PBE run on rock-salt TaC in Fm-3m, +1.2% uniaxial strain along [001] finished: resistivity times mean free path, ρλ (in the basal plane) = 7.084 10⁻¹⁶ Ω m², resistivity times mean free path, ρλ (along c) = 7.159 10⁻¹⁶ Ω m², energy relative to the unstrained cell = 2.666 meV/atom, uniaxial stress, positive in tension = 6.778 GPa